formula  space group  theory  result
Mg2Cd2SSeTe2  Pmm2  r2SCAN  volume of the unit cell 238.7 Å³; number of formula units Z 1
In₂RuO₅  Cc  r2SCAN  volume of the unit cell (Z = 12) 1167 Å³
LaZrSi  P4/nmm  PET-OMAD-S (machine-learned potential)  volume of the unit cell (Z = 2) 144.7 Å³
Sc₃ZnGa₃Ge₂  P6̄2m  PET-OMat-S (machine-learned potential)  volume of the unit cell 163.3 Å³; number of formula units Z 1
ScGaAlInO6  R3  PBE  volume of the unit cell (hexagonal axes, Z = 3) 355.7 Å³
Mn2InGa  P4/mmm  PBEsol  volume of the unit cell 57.72 Å³; number of formula units Z 1
Ca₂AgSi₃  Fmmm  r2SCAN  volume of the unit cell (48 atoms) 1031 Å³; volume per atom 21.47 Å³
SrSnS₃  Pnma  HSE06+D3  volume of the unit cell 432.6 Å³; number of formula units Z 4
B2 CaHg  -  LDA  volume of the unit cell 48.88 Å³; number of formula units Z 1
half-Heusler HfIrAs  -  r2SCAN  volume of the unit cell (12 atoms) 226.8 Å³
Fe₄Ti₂O₉  Cc  r2SCAN+U  volume of the unit cell (60 atoms) 625.2 Å³
AuNbS₃  P2₁/m  HSE06+D3  volume of the unit cell 213.3 Å³; number of atoms in the cell 10